tetragonal BaEuZr2O6 (P4/mmm, No. 123) / PBE+U / magnetic moment per atom: 0.70 μ_B/atom